Calculated properties

monoclinic Fe₂Ba₂LiN₃ [C2/c, No. 15], at 600 K by r²SCAN -> cutoff frequency for 50% of the phonon heat transport 49 1/cm, cutoff frequency for 90% of the phonon heat transport 141 1/cm
Zn2GeS4 [I-42m], at 300 K by r²SCAN -> cutoff frequency for 50% of the phonon heat transport 47 1/cm, cutoff frequency for 90% of the phonon heat transport 78 1/cm